When Cs5Au2O (space group #63) is calculated with r²SCAN, the formation energy is -0.56 eV/atom.
We ran r²SCAN on LaThIrPt5Ga (space group #8) and found that its density is 15.73 g/cm³, its energy above competing phases is 46 meV/atom, its cohesive energy is 6.35 eV/atom and its states at Fermi level is 0.43 per eV per atom.